First-principles data

NaSr$_{2}$TeO$_{6}$ [P2$_{1}$/c, no. 14] was studied in r²SCAN, where its minimum tellurium–oxygen bond distance d$_{min}$ equals 1.91 Å, its minimum sodium–oxygen bond distance d$_{min}$ equals 2.29 Å and its minimum strontium–oxygen bond distance d$_{min}$ equals 2.52 Å.
Sr$_{3}$(BO$_{3}$)P [P6$_{3}$/mmc, no. 194] (temperature: 600 K) was studied in r²SCAN, where its cubic anharmonic force as a percentage of the harmonic force at classical thermal displacements equals 20, its % of heat-carrying phonon scattering from 4ph processes equals 12 and its percent of lattice heat conduction due to interband phonon tunneling equals 16.
Within r²SCAN+rVV10 with HSE06 band edges, R-3m KDyS2(10-14) on Pm-3m CsBr(110) (remark: 4f levels left out) is found to have a valence band offset ΔE$_{v}$ (positive if lower in CsBr) of 1.38 eV and a conduction band offset ΔE$_{c}$ (positive if lower in CsBr) of -1.03 eV.
Within HSE, electron transport in Li$_{3}$SmBi$_{2}$ [P-3m1, no. 164] is found to have a Seebeck coefficient α for a doping density of 1e+18/cm³ at 900 K of -6 μV K⁻¹, a Seebeck coefficient α for a doping density of 1e+19/cm³ at 900 K of -19 μV K⁻¹, a Seebeck coefficient α for a doping density of 1e+20/cm³ at 900 K of -119 μV K⁻¹ and a Seebeck coefficient α for a doping density of 1e+21/cm³ at 900 K of -113 μV K⁻¹.
A self-localized hole in rh-indium(III) oxide was studied in r²SCAN, where its self-trapping energy E$_{ST}$ equals 0.34 eV, its energy level above the valence band maximum equals 1.06 eV, its lattice distortion energy equals 0.72 eV and its hopping energy barrier E$_{hop}$ equals 0.10 eV.
Within r²SCAN, LaZnAl [Imm2, no. 44] ((001) biaxial strain, ε = -1%) is found to have a wavenumber of the lowest-lying optical phonon at the Brillouin zone centre (negative if imaginary) of 67.13 1/cm.
the (221) VW$_{3}$ surface [Fm-3m, no. 225] was studied in r²SCAN, where its WF equals 4.27 eV.
Within r²SCAN+rVV10, melt-quenched amorphous 58.7Ta$_{2}$O$_{5}$·41.3ZrO$_{2}$ (remark: a learned potential made the glass) is found to have a harmonic lattice specific heat C$_{V}$ at 100 K of 0.134 J/g·K, a harmonic lattice specific heat C$_{V}$ at 150 K of 0.200 J/g·K, a harmonic lattice specific heat C$_{V}$ at 200 K of 0.251 J/g·K, a harmonic lattice specific heat C$_{V}$ at 250 K of 0.290 J/g·K, a harmonic lattice specific heat C$_{V}$ at 300 K of 0.319 J/g·K and a harmonic lattice specific heat C$_{V}$ at 400 K of 0.357 J/g·K.